Simulation summary

1. ZrTi3S4Se4 (Cm): rVV10 volume of the conventional unit cell 534.0 Å³, number of formula units Z 2
2. RbCu4S3 (P4/mmm): DFT-PBEsol unit cell volume 138.6 Å³, number of formula units Z 1
3. Pt3V4O13 (R3m): PBE+U unit-cell volume (hexagonal axes) 838.2 Å³, number of atoms in the cell 60, volume per atom 13.97 Å³
4. L21 Ni2NbAl: LAK cell volume V (Z = 4) 217.9 Å³, volume per atom 13.62 Å³
5. Ti5Be2B4 (Immm): DFT (r2SCAN) cell volume V 254.8 Å³, number of formula units Z 2
6. BaO (P4/nmm): DFT (LDA) conventional cell volume (4 atoms) 74.86 Å³, volume per atom 18.71 Å³
7. K2CoPdF6 (I4/m): hybrid DFT (HSE06) unit cell volume 292.4 Å³, number of formula units Z 2
8. Heusler Pd2ZrIn: DFT (r2SCAN) cell volume (Z = 4) 285.0 Å³
9. Y2BiSb (P4/mmm): DFT-PBE cell volume V 123.1 Å³, number of atoms in the cell 4, volume per atom 30.77 Å³
10. TaRu3 (Pm-3m): PET-OMat-S (machine-learned potential) volume of the conventional unit cell (Z = 1) 59.16 Å³
11. B3 AlP: rSCAN volume of the unit cell 163.5 Å³, number of formula units Z 4
12. Li2ZrMoO6 (R3): hybrid DFT (HSE06) volume of the conventional unit cell (hexagonal axes, Z = 3) 320.7 Å³
13. CdHgAsCl (P3m1): DFT-PBE unit cell volume 126.8 Å³, number of formula units Z 1
14. GeSi5 (Cm): Tersoff (force field) conventional cell volume (Z = 4) 538.1 Å³
15. Ca2UN3 (Immm): DFT (r2SCAN) volume of the unit cell 178.0 Å³, number of formula units Z 2
16. LaPtAs (F-43m): r²SCAN+D4 unit cell volume (Z = 4) 288.5 Å³